With r2SCAN+rVV10, we obtain for Ag4CuI5 (P4/n) a conventional cell volume (20 atoms) of 607.2 Å³.

Calculations on LiAg2VO4 (Pna2_1) with r²SCAN yield a cell volume (Z = 4) of 418.9 Å³.

With r2SCAN+rVV10, we obtain for Rb2SnO3 (Cmcm) a cell volume of 450.5 Å³, a number of formula units Z of 4 and a volume per atom of 18.77 Å³.

With r2SCAN+rVV10, we obtain for rhombohedral graphite (C) a unit cell volume (hexagonal axes, 6 atoms) of 52.43 Å³.

With r2SCAN+rVV10, we obtain for PbGe3Te4 (Pm-3m) a cell volume V (8 atoms) of 227.7 Å³.

With LDA, we obtain for matlockite PbFCl a unit-cell volume of 113.9 Å³ and a number of formula units Z of 2.

With r²SCAN, we obtain for Ni3Au3Sn2 (R-3m) a unit cell volume (hexagonal axes) of 389.3 Å³, a number of atoms in the cell of 24 and a volume per atom of 16.22 Å³.

With r²SCAN, we obtain for SrCuAlN (P4/nmm) a volume of the conventional unit cell of 137.7 Å³, a number of formula units Z of 2 and a volume per atom of 17.21 Å³.

Calculations on CsRbLi4AsP (Pmm2) with PBEsol+D3(BJ) yield a volume of the conventional unit cell of 183.7 Å³ and a number of formula units Z of 1.

Calculations on Ba3ZrTi2O9 (P4/mmm) with PET-OMat-S (machine-learned potential) yield a unit cell volume (Z = 1) of 207.7 Å³.

With GFN1-xTB (tight binding), we obtain for Ga3ScO6 (R3) a unit cell volume (hexagonal axes, Z = 3) of 302.3 Å³ and a volume per atom of 10.08 Å³.

With r2SCAN+rVV10, we obtain for C10H11BrO3 (Cc) a cell volume V (Z = 4) of 932.0 Å³.

Calculations on Sr3MnV2O9 (P1) with PBE+U yield a unit cell volume of 192.4 Å³, a number of atoms in the cell of 15 and a volume per atom of 12.83 Å³.

With r²SCAN, we obtain for Sc4Cu2O (I4/mmm) a volume of the conventional unit cell of 240.8 Å³ and a number of formula units Z of 2.

Calculations on La4N2O3 (C2/m) with GGA-PBEsol yield a unit cell volume of 338.6 Å³ and a number of formula units Z of 2.

With GGA-PBEsol, we obtain for HfZr3N4 (P-6m2) a unit-cell volume of 186.9 Å³ and a number of formula units Z of 2.

Calculations on InGaAl2O6 (Cm) with MACE-MPA-0 (machine-learned potential) yield a unit-cell volume of 225.6 Å³ and a number of formula units Z of 2.

With r²SCAN, we obtain for SnGeSi2 (I-42d) a cell volume of 385.6 Å³ and a number of formula units Z of 4.

Calculations on Tl3AlF6 (Fm-3m) with HSE06 yield a volume of the conventional unit cell (Z = 4) of 722.0 Å³.

Calculations on Nb4GaC2P (P-6m2) with optPBE-vdW yield a volume of the conventional unit cell (Z = 1) of 114.5 Å³.

Calculations on PbCd2SSe2 (Cm) with HSE06 yield a cell volume V (Z = 2) of 370.7 Å³.

Calculations on Cd3ZnSeTe3 (R3m) with Stillinger-Weber (force field) yield a unit cell volume (hexagonal axes) of 742.3 Å³, a number of formula units Z of 3 and a volume per atom of 30.93 Å³.

With MACE-MPA-0 (machine-learned potential), we obtain for Li2SOH2 (Pmn21) a cell volume V of 142.5 Å³ and a number of formula units Z of 2.

Calculations on RhCu2Al4 (Cmmm) with PET-OMat-S (machine-learned potential) yield a cell volume V of 203.7 Å³ and a number of formula units Z of 2.

Calculations on zincblende CdSe with r2SCAN+D4 yield a volume of the unit cell of 228.2 Å³, a number of atoms in the cell of 8 and a volume per atom of 28.52 Å³.

With MACE-MPA-0 (machine-learned potential), we obtain for LaRh2Si2 (Fmmm) a volume of the conventional unit cell of 356.3 Å³, a number of formula units Z of 4 and a volume per atom of 17.82 Å³.

With r2SCAN+rVV10, we obtain for ScSb3Te6 (P2_1/m) a unit-cell volume (Z = 2) of 649.6 Å³.

Calculations on CuAl3 (Pm-3m) with SCAN+rVV10 yield a cell volume V (Z = 1) of 58.17 Å³.

With GGA-PBEsol, we obtain for Sn3Ge12Pb (P3m1) a volume of the unit cell (16 atoms) of 415.8 Å³.

With PBE+D3(BJ), we obtain for TiHfSe2Te2 (Pm) a cell volume of 148.3 Å³, a number of atoms in the cell of 6 and a volume per atom of 24.72 Å³.

Calculations on Ti2TaGe2 (P4/mbm) with HSE06 yield a unit-cell volume of 158.8 Å³, a number of formula units Z of 2 and a volume per atom of 15.88 Å³.

Calculations on LuAlO3 perovskite with SCAN yield a unit-cell volume of 197.2 Å³ and a number of atoms in the cell of 20.